At the HSE06 + spin-orbit coupling level, p-type carriers in coesite (silica) shows a thermoelectric power at 900 K and a carrier density of 1e+18 cm⁻³ of 825 μV/K, a thermoelectric power at 900 K and a carrier density of 1e+19 cm⁻³ of 627 μV/K, a thermoelectric power at 900 K and a carrier density of 1e+20 cm⁻³ of 429 μV/K and a thermoelectric power at 900 K and a carrier density of 1e+21 cm⁻³ of 235 μV/K.